Calculated properties

We ran r²SCAN with HSE06 band edges on Sc(Al) in ordered Sc0.25Al0.75N [Cm, #8] (2a site at (0.75, 0, 0.42)) and found that its E(0/1-) - E_VBM is 4.95 eV.
When Ta3Ti3In2 [I4mm, #107] is calculated with DFT-PBEsol, the density of electronic states g(E) within roughly 0.2 eV on either side of the Fermi level is 0.792 states/eV per atom, the modulus of rigidity (Hill average) is 65.84 GPa, the Hill Young's modulus EH is 170.3 GPa, the elastic constant C11 is 250.0 GPa, the elastic constant C12 is 72.13 GPa and the elastic constant C13 is 104.8 GPa.
We ran DFT-r2SCAN on TiNbCo4 [F-43m, #216] and found that its compression modulus is 197 GPa.
We ran r²SCAN+U on cobalt(III) phosphate (CoPO4) [P2_1/c, #14] and found that its ΔEf is -1.88 eV/atom.
We ran r²SCAN with HSE06 band edges on interstitial N in Hf2ON2 [P1] (remark: further charges may be stable) and found that its E(3+/2+) - E_VBM is 0.66 eV, its E_CBM - E(3+/2+) is 2.50 eV, its E(2+/1+) - E_VBM is 0.85 eV, its E_CBM - E(2+/1+) is 2.31 eV, its E(1+/0) - E_VBM is 1.42 eV and its E_CBM - E(1+/0) is 1.74 eV.
When C14H16N2NiO6 [P2_1/c, #14] is calculated with r²SCAN+rVV10, the n-type DOS effective mass is 3.0 m0, the conduction band effective density of states Nc at 300 K is 1.3e+20 cm^-3, the energy separation to the next conduction band of the same spin is 0.00 eV, the separation between Ec↑ and Ec↓ is 0.01 eV, the hole effective mass is 17 m0 and the effective hole mass for density of states calculations is 9.4 m0.
When krypton (Kr) [Fm-3m, #225] is calculated with mBEEF (remark: doubtful), the hole conductivity effective mass (directional harmonic mean) is 2.906 m0.
We ran DFT-r2SCAN on CaMg3 [Cmcm] and found that its Drude plasma frequency is 5.00 eV, its rms band velocity at the Fermi level is 6.97 ×10⁵ m/s, its ρλ is 14.3 ×10⁻¹⁶ Ω m², its ωp,min is 4.52 eV, its largest intraband plasma frequency is 5.25 eV and its ρλ product along the best axis is 13.2 ×10⁻¹⁶ Ω m².
We ran DFT-r2SCAN on Mn2FeAl [Pmm2, #25] and found that its cell volume per atom is 13.3 Å³ per atom.
We ran DFT-r2SCAN on Li3Nd2YSe6 [C2/m, #12] and found that its ΔEf is -1.93 eV/atom.
We ran DFT-HSE06 on rock-salt magnesium sulphide [Fm-3m, #225] and found that its calculated lowest direct bandgap is 4.85 eV.
When Sc2In4O9 [P-3c1, #165] is calculated with DFT-r2SCAN, the energy above the ground-state hull is 41 meV atom⁻¹, the E_coh is 5.36 eV/atom and the ρ is 6.18 g/cc.
We ran r²SCAN+U on CsK2NpCl6 [P2_1/c, #14] and found that its EFG tensor eigenvalue Vzz for Cs is 2.88 ×10²¹ V/m², its asymmetry parameter of the electric field gradient at Cs is 0.22, its magnitude of CQ(Cs) is 0.239 MHz, its highest nuclear quadrupole resonance frequency of cesium is 0.051 MHz, its EFG tensor eigenvalue Vzz for K is 1.22 ×10²¹ V/m² and its asymmetry parameter of the electric field gradient at K is 0.99.
We ran DFT-PBEsol on Tl2WF6 [P-3m1, #164] (in the Tl2CrF6 lattice) and found that its density of electronic states g(E) within roughly 0.2 eV on either side of the Fermi level is 1.690 states/eV per atom, its elastic constant C11 is 42.12 GPa, its elastic constant C12 is 67.29 GPa, its elastic constant C13 is 37.64 GPa, its elastic constant C33 is 41.99 GPa and its elastic constant C44 is -10.94 GPa.
When K4H3Cl [Cmmm, #65] is calculated with r²SCAN+rVV10, the ΔEf is -0.79 eV/atom.
When TeOF2 [P21] is calculated with DFT-r2SCAN, the conduction-band Fröhlich electron–phonon coupling constant is 6.35, the Fröhlich coupling constant α for holes is 7.78 and the mean polar LO phonon energy is 45 meV.